Simulation summary

At the r²SCAN level, the rubidium terbium yttrium oxide Rb₂TbYO₄ in P3̄m1 (remark: 4f levels left out) shows a hull distance of 0.0 meV/atom and a density of 5.84 g/cm^3. At the r2SCAN+rVV10 level, C₆H₁₆Cl₆N₄O₄Re in P1̄ shows a rhenium site moment of 1.82 μB.